Computed values

BiCu3O6 (Cmmm, orthorhombic) was studied in r2SCAN+DMFT at 600 K, where its magnetic-ion PDOS normalized to the total DOS at the poorer DMFT gap edge (0 when the gap is absent or determined by a wide band) equals 0.00 % and its electronic heat capacity coefficient by DMFT equals 31.1 mJ/(mol K²).
Within PBEsol+DMFT at 600 K with a fixed double counting, Ni3Cu13 (Amm2, orthorhombic) (double counting: fixed, bands: pbesol, kelvin: 600) is found to have a magnetic-ion PDOS normalized to the total DOS at the poorer DMFT gap edge (0 when the gap is absent or determined by a wide band) of 0.00 % and an electronic heat capacity coefficient by DMFT of 18.1 mJ/(mol K²).
ZrTiVMn3 (P4mm, tetragonal) was studied in PBEsol+DMFT at 600 K with a fixed double counting, where its magnetic-ion PDOS normalized to the total DOS at the poorer DMFT gap edge (0 when the gap is absent or determined by a wide band) equals 0.00 % and its electronic heat capacity coefficient by DMFT equals 46.8 mJ/(mol K²).
Within PBEsol+DMFT at 600 K with a fixed double counting, Ti3VNi2 (Fd-3m, cubic) (double counting: fixed, bands: pbesol, kelvin: 600) is found to have a magnetic-ion PDOS normalized to the total DOS at the poorer DMFT gap edge (0 when the gap is absent or determined by a wide band) of 0.00 % and an electronic heat capacity coefficient by DMFT of 25.2 mJ/(mol K²).
Nb3SiC (Cmcm, orthorhombic) was studied in PBEsol+DMFT at 600 K with a fixed double counting, where its magnetic-ion PDOS normalized to the total DOS at the poorer DMFT gap edge (0 when the gap is absent or determined by a wide band) equals 0.00 % and its electronic heat capacity coefficient by DMFT equals 6.95 mJ/(mol K²).
Nb3In2C (P4132, cubic) was studied in PBEsol+DMFT at 600 K with a fixed double counting, where its magnetic-ion PDOS normalized to the total DOS at the poorer DMFT gap edge (0 when the gap is absent or determined by a wide band) equals 0.00 % and its electronic heat capacity coefficient by DMFT equals 4.56 mJ/(mol K²).
Y6Fe2Ga (Immm) (double counting: fixed, bands: r2scan, kelvin: 600) was studied in r2SCAN+DMFT at 600 K with a fixed double counting, where its magnetic-ion PDOS normalized to the total DOS at the poorer DMFT gap edge (0 when the gap is absent or determined by a wide band) equals 0.00 % and its electronic heat capacity coefficient by DMFT equals 36 mJ/(mol K²).
PdTe5 (P2/m, monoclinic) was studied in PBEsol+DMFT at 600 K with a fixed double counting, where its magnetic-ion PDOS normalized to the total DOS at the poorer DMFT gap edge (0 when the gap is absent or determined by a wide band) equals 0.00 % and its electronic heat capacity coefficient by DMFT equals 6.12 mJ/(mol K²).
Zn5Cr2N7 (Cc, monoclinic) (double counting: fixed, bands: pbesol, kelvin: 600) was studied in PBEsol+DMFT at 600 K with a fixed double counting, where its magnetic-ion PDOS normalized to the total DOS at the poorer DMFT gap edge (0 when the gap is absent or determined by a wide band) equals 0.00 % and its electronic heat capacity coefficient by DMFT equals 34 mJ/(mol K²).
NdNiSn (Pnma, orthorhombic) was studied in r2SCAN+DMFT at 600 K with a fixed double counting (remark: 4f levels left out), where its magnetic-ion PDOS normalized to the total DOS at the poorer DMFT gap edge (0 when the gap is absent or determined by a wide band) equals 0.00 % and its electronic heat capacity coefficient by DMFT equals 7.92 mJ/(mol K²).
Ti5Si2C3 MAX phase was studied in r2SCAN+DMFT at 600 K with a fixed double counting, where its magnetic-ion PDOS normalized to the total DOS at the poorer DMFT gap edge (0 when the gap is absent or determined by a wide band) equals 0.00 % and its electronic heat capacity coefficient by DMFT equals 6.43 mJ/(mol K²).
V3CrFe2 (P-3m1) (double counting: fixed, bands: pbesol, kelvin: 600) was studied in PBEsol+DMFT at 600 K with a fixed double counting, where its magnetic-ion PDOS normalized to the total DOS at the poorer DMFT gap edge (0 when the gap is absent or determined by a wide band) equals 0.00 % and its electronic heat capacity coefficient by DMFT equals 37.2 mJ/(mol K²).